formula, symmetry, method, cell volume V (Z = 2) [Å³], volume per atom [Å³]
monoclinic CuPdSe3, P21/m, r2SCAN, 207.3, 20.73